Simulation summary

In experiments on C (graphite, P63/mmc), the Sommerfeld coefficient is 0.014 mJ/(mol K²). In experiments on C (hex, P63/mmc), the density is 2.26 g/cm³. In experiments on C (phase not stated), the cohesive energy is 716.7 kJ/mol (sublimation enthalpy at 298 K). r²SCAN+rVV10 predicts that C (P63/mmc) has a distance to the convex hull of 4 meV per atom, an E_coh of 7.71 eV atom⁻¹, a Fermi-level density of states of 0.013 per eV per atom, a γ_band of 0.03 mJ/(mol K²) and a theoretical density of 2.24 g/cc. r²SCAN+rVV10 predicts that Y6TeSe5 (C2/m) has a distance to the convex hull of 28 meV per atom, an E_coh of 5.46 eV atom⁻¹, a Fermi-level density of states of 0.42 per eV per atom, a γ_band of 11.8 mJ/(mol K²), a theoretical density of 5.95 g/cc and an E_form (SOC) of -1.947 eV atom⁻¹. DFT-r2SCAN gives Sr3NbO6 (P21/c) a distance to the convex hull of 93 meV per atom, an E_coh of 5.80 eV atom⁻¹, a Fermi-level density of states of 0.31 per eV per atom, a γ_band of 7.3 mJ/(mol K²) and a theoretical density of 4.92 g/cc. DFT-r2SCAN predicts that Sc5Ir6In (Immm) has a distance to the convex hull of 0.0 meV per atom, an E_coh of 6.43 eV atom⁻¹, a Fermi-level density of states of 0.11 per eV per atom, a γ_band of 3.0 mJ/(mol K²), a theoretical density of 12.49 g/cc and an E_form (SOC) of -0.973 eV atom⁻¹. DFT-r2SCAN gives Hf4Mo2Ga3C3 (C2/c) a distance to the convex hull of 50 meV per atom, an E_coh of 6.34 eV atom⁻¹, a Fermi-level density of states of 0.27 per eV per atom, a γ_band of 7.8 mJ/(mol K²), a theoretical density of 10.71 g/cc and an E_form (SOC) of -0.674 eV atom⁻¹. DFT-r2SCAN gives Zn6Sb (P4/mmm) a distance to the convex hull of 93 meV per atom, an E_coh of 1.55 eV atom⁻¹, a Fermi-level density of states of 0.32 per eV per atom, a γ_band of 5.25 mJ/(mol K²), a theoretical density of 7.03 g/cc and an E_form (SOC) of 0.072 eV atom⁻¹. DFT-r2SCAN gives NbAl5 (P6322) a distance to the convex hull of 90 meV per atom, an E_coh of 4.30 eV atom⁻¹, a Fermi-level density of states of 0.69 per eV per atom, a γ_band of 9.72 mJ/(mol K²) and a theoretical density of 3.93 g/cc. r²SCAN+rVV10 gives La5Y3P8 (R-3m) a distance to the convex hull of 21 meV per atom, an E_coh of 5.73 eV atom⁻¹, a Fermi-level density of states of 0.04 per eV per atom, a γ_band of 1.6 mJ/(mol K²) and a theoretical density of 4.86 g/cc. DFT-r2SCAN gives ZrCrP (I4/mmm) a distance to the convex hull of 56 meV per atom, an E_coh of 5.17 eV atom⁻¹, a Fermi-level density of states of 0.61 per eV per atom, a γ_band of 4.35 mJ/(mol K²) and a theoretical density of 6.23 g/cc. DFT-r2SCAN predicts that Hf3Pt3Zn2 (P63/mcm) has a distance to the convex hull of 62 meV per atom, an E_coh of 5.81 eV atom⁻¹, a Fermi-level density of states of 0.59 per eV per atom, a γ_band of 11.20 mJ/(mol K²), a theoretical density of 14.85 g/cc and an E_form (SOC) of -0.921 eV atom⁻¹. DFT-r2SCAN predicts that YPdSn2 (P4/nmm) has a distance to the convex hull of 42 meV per atom, an E_coh of 4.39 eV atom⁻¹, a Fermi-level density of states of 0.29 per eV per atom, a γ_band of 2.76 mJ/(mol K²), a theoretical density of 7.67 g/cc and an E_form (SOC) of -0.706 eV atom⁻¹. DFT-r2SCAN predicts that YbMnGe (P-62m) has a distance to the convex hull of 17 meV per atom, an E_coh of 3.66 eV atom⁻¹, a Fermi-level density of states of 1.06 per eV per atom, a γ_band of 7.53 mJ/(mol K²), a theoretical density of 8.36 g/cc and an E_form (SOC) of -0.631 eV atom⁻¹. DFT-r2SCAN predicts that LiRh3Cd4 (I4/mmm) has a distance to the convex hull of 0.0 meV per atom, an E_coh of 3.01 eV atom⁻¹, a Fermi-level density of states of 0.33 per eV per atom, a γ_band of 6.32 mJ/(mol K²) and a theoretical density of 9.73 g/cc. DFT-r2SCAN predicts that ScTa2NbC4 (P2/m) has a distance to the convex hull of 1 meV per atom, an E_coh of 7.89 eV atom⁻¹, a Fermi-level density of states of 0.27 per eV per atom, a γ_band of 5.12 mJ/(mol K²), a theoretical density of 10 g/cc and an E_form (SOC) of -0.782 eV atom⁻¹. DFT-r2SCAN predicts that NbIrPd (Cmcm) has a distance to the convex hull of 72 meV per atom, an E_coh of 6.36 eV atom⁻¹, a Fermi-level density of states of 0.38 per eV per atom, a γ_band of 2.67 mJ/(mol K²), a theoretical density of 13.89 g/cc and an E_form (SOC) of -0.471 eV atom⁻¹. DFT-r2SCAN predicts that VCoRhZn (P4mm) has a distance to the convex hull of 37 meV per atom, an E_coh of 4.38 eV atom⁻¹, a Fermi-level density of states of 0.58 per eV per atom, a γ_band of 5.44 mJ/(mol K²) and a theoretical density of 9.09 g/cc. DFT-r2SCAN gives La2Pt6Si (C2/m) a distance to the convex hull of 43 meV per atom, an E_coh of 6.26 eV atom⁻¹, a Fermi-level density of states of 0.38 per eV per atom, a γ_band of 7.92 mJ/(mol K²), a theoretical density of 14.5 g/cc and an E_form (SOC) of -1.035 eV atom⁻¹. DFT-r2SCAN predicts that NbNiSn (F-43m) has a distance to the convex hull of 97 meV per atom, an E_coh of 4.97 eV atom⁻¹, a Fermi-level density of states of 1.12 per eV per atom, a γ_band of 7.95 mJ/(mol K²), a theoretical density of 8.42 g/cc and an E_form (SOC) of -0.191 eV atom⁻¹. DFT-r2SCAN predicts that Co2Rh2IrPt2 (C2/m) has a distance to the convex hull of 79 meV per atom, an E_coh of 5.56 eV atom⁻¹, a Fermi-level density of states of 1.08 per eV per atom, a γ_band of 17.85 mJ/(mol K²), a theoretical density of 15.74 g/cc and an E_form (SOC) of -0.014 eV atom⁻¹. DFT-r2SCAN predicts that Ni5RhCu2 (Immm) has a distance to the convex hull of 49 meV per atom, an E_coh of 4.51 eV atom⁻¹, a Fermi-level density of states of 0.96 per eV per atom, a γ_band of 18.08 mJ/(mol K²) and a theoretical density of 9.67 g/cc. DFT-r2SCAN gives Pt3Au5 (Cmmm) a distance to the convex hull of 53 meV per atom, an E_coh of 4.22 eV atom⁻¹, a Fermi-level density of states of 0.47 per eV per atom, a γ_band of 8.88 mJ/(mol K²), a theoretical density of 19.64 g/cc and an E_form (SOC) of 0.046 eV atom⁻¹. DFT-r2SCAN gives LaYIrGe2 (C2/m) a distance to the convex hull of 21 meV per atom, an E_coh of 5.56 eV atom⁻¹, a Fermi-level density of states of 0.51 per eV per atom, a γ_band of 6.00 mJ/(mol K²), a theoretical density of 8.14 g/cc and an E_form (SOC) of -0.967 eV atom⁻¹. DFT-r2SCAN gives MnNiZnGa (F-43m) a distance to the convex hull of 64 meV per atom, an E_coh of 3.28 eV atom⁻¹, a Fermi-level density of states of 0.39 per eV per atom, a γ_band of 3.64 mJ/(mol K²) and a theoretical density of 7.98 g/cc. DFT-r2SCAN gives V6Mn5Ga (Immm) a distance to the convex hull of 47 meV per atom, an E_coh of 4.12 eV atom⁻¹, a Fermi-level density of states of 0.73 per eV per atom, a γ_band of 20.5 mJ/(mol K²) and a theoretical density of 6.63 g/cc. DFT-r2SCAN gives CaFe4Ge6 (I-42m) a distance to the convex hull of 132 meV per atom, an E_coh of 4.06 eV atom⁻¹, a Fermi-level density of states of 0.40 per eV per atom, a γ_band of 10.3 mJ/(mol K²) and a theoretical density of 6.70 g/cc. DFT-r2SCAN gives Y2Pt4P3 (I-4m2) a distance to the convex hull of 34 meV per atom, an E_coh of 5.76 eV atom⁻¹, a Fermi-level density of states of 0.25 per eV per atom, a γ_band of 5.40 mJ/(mol K²), a theoretical density of 10.96 g/cc and an E_form (SOC) of -1.169 eV atom⁻¹. r²SCAN+rVV10 predicts that Na3TlCe2Se6 (C2/m) has a distance to the convex hull of 37 meV per atom, an E_coh of 4.06 eV atom⁻¹, a Fermi-level density of states of 1.00 per eV per atom, a γ_band of 28.3 mJ/(mol K²), a theoretical density of 5.36 g/cc and an E_form (SOC) of -1.501 eV atom⁻¹. DFT-r2SCAN gives RhPt2Zn6 (C2/m) a distance to the convex hull of 49 meV per atom, an E_coh of 3.29 eV atom⁻¹, a Fermi-level density of states of 0.23 per eV per atom, a γ_band of 4.86 mJ/(mol K²), a theoretical density of 11.7 g/cc and an E_form (SOC) of -0.425 eV atom⁻¹. DFT-r2SCAN predicts that MnCoNi2 (I4/mmm) has a distance to the convex hull of 84 meV per atom, an E_coh of 4.41 eV atom⁻¹, a Fermi-level density of states of 0.66 per eV per atom, a γ_band of 6.24 mJ/(mol K²) and a theoretical density of 8.44 g/cc. DFT-r2SCAN predicts that La2PdGa7 (P4mm) has a distance to the convex hull of 0.0 meV per atom, an E_coh of 3.89 eV atom⁻¹, a Fermi-level density of states of 0.27 per eV per atom, a γ_band of 6.4 mJ/(mol K²) and a theoretical density of 7.19 g/cc. r²SCAN+rVV10 predicts that Y3Sb2Te (Immm) has a distance to the convex hull of 0.0 meV per atom, an E_coh of 5.03 eV atom⁻¹, a Fermi-level density of states of 0.30 per eV per atom, a γ_band of 4.26 mJ/(mol K²), a theoretical density of 6.01 g/cc and an E_form (SOC) of -1.504 eV atom⁻¹. DFT-r2SCAN predicts that Y4RhGa12 (Im-3m) has a distance to the convex hull of 14 meV per atom, an E_coh of 3.96 eV atom⁻¹, a Fermi-level density of states of 0.27 per eV per atom, a γ_band of 11.1 mJ/(mol K²) and a theoretical density of 6.86 g/cc.